With EAM (force field), we obtain for Ta2AlCo5 in C222 (+2.4% uniaxial strain along [100]) a V/N of 13.1 Å3/atom.
With DFT (r2SCAN), we obtain for Ti2Ta2Mo in C2/m a Ta quadrupolar coupling constant C_Q (absolute value) of 201 MHz, a frequency of the uppermost Ta NQR line of 40.3 MHz, a principal component of the electric field gradient at the molybdenum site of 4.45 ×10²¹ V/m², an asymmetry parameter of the electric field gradient at Mo of 0.00, a Mo quadrupolar coupling constant C_Q (absolute value) of 2.37 MHz and a frequency of the uppermost Mo NQR line of 0.710 MHz.
Calculations on Sn4S4SeTe3 in P3m1 (+2% biaxial strain parallel to (0001)) with r2SCAN-L yield a density of electronic states g(E) within roughly 0.4 eV on either side of the Fermi level of 0.230 states/eV per atom.
Calculations on Ru2GaGe in P4/mmm with DFT (r2SCAN) yield a resistivity–mean free path product along the worst axis of 9.43 ×10⁻¹⁶ Ω m².